Computed values

At the DFT (r2SCAN) level, Ti3Se3S (P63/m) shows an RMS Fermi velocity vF,rms of 2.90 10⁵ m/s and a plasma frequency anisotropy ωp,max/ωp,min of 1.20.